Calculated properties

BeCdSSe (R3m)
functional: GGA-PBEsol
enthalpy of formation: -0.60 eV/atom

Mg2GdNi9 (R-3m)
functional: PBEsol+U+SOC
remark: doubtful: the run may have ended in a false, metastable or unconverged electronic or spin state
magnetization M: 0.73 μ_B/atom

Sc6Bi2PS3 (C2/m)
functional: r²SCAN
wavenumber of the lowest-lying optical phonon at the Brillouin zone centre (negative if imaginary): 77.20 cm-1

Fe6AlGe (P4/mmm)
functional: r²SCAN
remark: metallic, and in good metals electrons carry most of the heat
electronic contribution to the thermal conductivity (WF law, PBEsol, 300 K): 41 W/(m·K)
B/G ratio: 2.44
longitudinal sound velocity: 5.82 km s⁻¹
v$_t$: 3.00 km s⁻¹
v$_m$: 3.36 km s⁻¹
Debye temperature T$_D$: 435 K
κ$_L$,min: 1.2 W/(m·K)

Rb2SnSi3O9 (P63/m), at 600 K
functional: r²SCAN
median free path of the heat carriers: 12 nm
median velocity of the phonons responsible for heat conduction: 3.0 km s⁻¹
median τ of heat-carrying phonons: 3.2 ps

beta-B$_2$O$_3$, H at the O position (3-fold site), substituted fraction x = 1/18
functional: DD-r²SCANH
calculated HOMO-LUMO energy gap ΔE$_{HL}$: 4.433 eV
total spin magnetic moment of the cell: 1 μ_B
largest atomic spin magnetic moment: 0.094 μ_B

Ba$_3$PtAu$_2$P$_3$ (R32)
functional: HSE
calculated bandgap energy: 0.00 eV

La$_3$FeBi (P6$_3$/mmc)
functional: r²SCAN+rVV10
mean atoms-in-molecules (AIM) charge on La: 0.95 e
mean atoms-in-molecules (AIM) charge on Fe: -1.19 e
mean atoms-in-molecules (AIM) charge on Bi: -1.65 e

Ca$_2$CuGa$_3$ (Pmm2)
functional: r²SCAN
mean atoms-in-molecules (AIM) charge on Ca: 1.37 e
mean atoms-in-molecules (AIM) charge on Cu: -0.67 e
mean atoms-in-molecules (AIM) charge on Ga: -0.69 e

MgPtZnIn (F$\bar{4}$3m)
functional: r²SCAN
wavenumber of the lowest-lying optical phonon at the Brillouin zone centre (negative if imaginary): 73.77 cm-1

WMo$_2$Al$_8$ (C2/m)
functional: r²SCAN
ρλ figure of merit along the worst transport axis: 410 ×10⁻¹⁶ Ω m²

Ba$_4$H$_4$At$_3$I (I4mm)
functional: optB88-vdW
enthalpy of formation: -1.41 eV/atom

Cu$_2$ScInO$_4$ (P$\bar{3}$m1), N at the O position, 2d (1/3, 2/3, z) with z = 0.41, growth limit where the defect's ΔH$_f$ is lowest
functional: r²SCAN with HSE06 band edges
remark: further charges may be stable
E$_f$(q = 0, E$_F$ = E$_{VBM}$): 3.76 eV
E$_f$(q = -1, E$_F$ = E$_{VBM}$): 4.38 eV

MgSb$_2$F$_{12}$ (C2)
functional: r²SCAN and r²SCAN+rVV10
remark: signs depend on the cell's orientation
linear electro-optic coefficient r$_{12}$: 0.14 pm/V
linear electro-optic coefficient r$_{22}$: -0.12 pm/V
linear electro-optic coefficient r$_{41}$: 0.07 pm/V
linear electro-optic coefficient r$_{61}$: 0.06 pm/V
linear electro-optic coefficient r$_{52}$: -0.05 pm/V
linear electro-optic coefficient r$_{43}$: -0.03 pm/V

IrAgZnGa (F$\bar{4}$3m)
functional: RPA@r²SCAN
remark: doubtful: it includes the strain energy of another functional's geometry
enthalpy of formation: -0.15 eV/atom

La$_3$TiSb$_5$ (P6$_3$/mcm)
functional: PET-OMat-S (machine-learned potential)
mean atomic volume: 27.9 Å^3/atom

LaScF6 (Fm-3m)
functional: r²SCAN
La-projected mean phonon frequency: 142 cm-1
Sc-projected mean phonon frequency: 320 cm-1
F-projected mean phonon frequency: 229 cm-1

CaSn(SO$_4$)$_2$ (P$\bar{3}$m1)
functional: r²SCAN
enthalpy of formation: -1.82 eV/atom

RbLiZnF$_6$ (P312), same cell size and shape as RbLiHgF$_6$
functional: PET-MAD-S 1.6 (machine-learned potential)
wavenumber of the lowest-lying optical phonon at the Brillouin zone centre (negative if imaginary): 59.49 cm-1

TaNbW$_2$C$_2$ (P3m1)
functional: r²SCAN
(ρλ)_c: 9.955 10⁻¹⁶ Ω m²

CsPbSbBr6 (P312)
functional: r²SCAN+rVV10 shifted to the HSE06 gap
refractive index n (λ → ∞): 2.02
high-frequency dielectric constant: 4.09
index of refraction n for 589 nm light: 2.13
optical anisotropy Δn in the long-wavelength limit: 0.011
birefringence Δn at 589 nm: 0.020
V$_d$: 12

Sr$_3$As$_4$ (Fdd2), C at the As position, 16b site (0.09, 0.5, 0.0)
functional: r²SCAN+rVV10 with HSE06 band edges
(0/+1) thermodynamic transition level above the valence band edge: 0.62 eV
(0/+1) thermodynamic transition level below the conduction band edge: 0.52 eV
(-1/0) thermodynamic transition level above the valence band edge: 0.94 eV
(-1/0) thermodynamic transition level below the conduction band edge: 0.21 eV

TiMnSn (P6$_3$/mmc)
functional: r²SCAN
⟨V$_{Bader}$⟩(Ti): 12.7 Å3
⟨V$_{Bader}$⟩(Mn): 15.4 Å3
⟨V$_{Bader}$⟩(Sn): 24.8 Å3

Fe4N (R-3m)
functional: r²SCAN
density: 7.25 g cm⁻³
decomposition energy (negative if stable): 226 meV per atom
cohesive energy: 4.54 eV/atom
density of states at the Fermi level: 0.67 per eV per atom
measured: Fe4N (roaldite, γ', Pm-3m): density = 7.21 g/cm³

MgPtZn$_2$ (I4/mmm)
functional: r²SCAN
ρλ figure of merit along the worst transport axis: 16.0 ×10⁻¹⁶ Ω m²

Mn3Cr3Nb2O16 (P1)
functional: r²SCAN+U
electron occupation of the 3d subshell per manganese atom: 4.8
VBM-referenced center of mass of the occupied Mn 3d partial DOS: -4.59 eV
electron occupation of the 3d subshell per chromium atom: 4.0
VBM-referenced center of mass of the occupied Cr 3d partial DOS: -2.66 eV
electron occupation of the 4d subshell per niobium atom: 2.5
VBM-referenced center of mass of the occupied Nb 4d partial DOS: -4.80 eV

Al5C3N (P63mc), Si on N's site, in the growth that favours it most
functional: r²SCAN with HSE06 band edges
remark: further charges may be stable
E$_f$(q = 0, E$_F$ = E$_{VBM}$): 3.55 eV
E$_f$(q = -1, E$_F$ = E$_{VBM}$): 3.82 eV

FeNbMoO6 (P42nm)
functional: HSE
size of the largest magnetic moment inside any iron atomic sphere: 3.43 μ_B
size of the largest magnetic moment inside any molybdenum atomic sphere: 0.52 μ_B

PdTe$_4$ (Pmna)
functional: r²SCAN+rVV10
mean atomic volume: 28.1 Å^3/atom

Tl$_2$CaF$_4$ (I4/mmm)
functional: r²SCAN
m*$_{DOS}$ (electrons): 1.5 m_0
effective DOS N$_c$ (T = 300 K): 4.7e+19 cm⁻³
splitting between the lowest and second-lowest conduction bands: 0.48 eV
effective mass of holes: 2.6 m_0
density of states effective mass of holes: 7.1 m_0
VB effective density of states at 300 K: 4.7e+20 cm⁻³

Li$_4$Ca$_5$Pt$_4$ (I4/m)
functional: r²SCAN
absorption cross section per unit volume of a small sphere in water from 400 to 700 nm: 28 μm²/μm³
absorption cross section per unit volume of a small sphere in water from 700 to 1350 nm: 6.8 μm²/μm³

KAuS$_5$ (Ibam), (010)-oriented surface, terminated by S over 2 S and AuS$_2$
functional: r²SCAN
calculated electronic band gap of the surface: 1.84 eV